{"formula": "Zn2Ca3", "sg": "P42/mnm, tetragonal", "xc": "DFT (r2SCAN)", "volume of the conventional unit cell (Z = 4) [Å³]": 554.8}
{"formula": "Co2RuTa", "sg": "P4/mmm, tetragonal", "xc": "DFT (PBE)", "unit cell volume (Z = 1) [Å³]": 52.00}
{"formula": "GdZn12", "sg": "I4/mmm", "xc": "DFT (r2SCAN)", "volume of the conventional unit cell [Å³]": 394.4, "number of atoms in the cell": 26}
{"formula": "MgCaS2", "sg": "Pmmn, orthorhombic", "xc": "hybrid DFT (HSE06)", "unit cell volume (Z = 2) [Å³]": 172.1, "volume per atom [Å³]": 21.51}
{"formula": "BaPd2SbBi", "sg": "Pmm2", "xc": "DFT (PBE)", "unit-cell volume (Z = 2) [Å³]": 260.5}
{"formula": "RhLi2As", "sg": "F-43m, cubic", "xc": "DFT (PBEsol)", "volume of the conventional unit cell [Å³]": 204.2, "number of atoms in the cell": 16, "volume per atom [Å³]": 12.76}
{"formula": "SnSrLi2Se4", "sg": "I-42m, tetragonal", "xc": "BLYP", "unit cell volume (Z = 2) [Å³]": 452.5}
{"formula": "Ni2KSb2", "sg": "C2/m, monoclinic", "xc": "DFT (r2SCAN)", "volume of the unit cell (Z = 2) [Å³]": 237.8}
{"formula": "Ti2SnS2Se4", "sg": "P3m1, trigonal", "xc": "r2SCAN+rVV10", "volume of the unit cell (9 atoms) [Å³]": 203.5, "volume per atom [Å³]": 22.61}
{"formula": "MoTmO4", "sg": "P-1, triclinic", "xc": "DFT (r2SCAN)", "cell volume V [Å³]": 150.6, "number of atoms in the cell": 12, "volume per atom [Å³]": 12.55}
{"formula": "Mo2FeMgO8", "sg": "P1, triclinic", "xc": "r2SCAN+U", "volume of the conventional unit cell (Z = 1) [Å³]": 155.2}
{"formula": "Sn2Fe5Si", "sg": "Cmmm, orthorhombic", "xc": "DFT (r2SCAN)", "remark": "not the ground state; doubtful: it relaxed to a cell whose proportions differ from the given one's by over 8%", "conventional cell volume [Å³]": 226.8, "number of atoms in the cell": 16}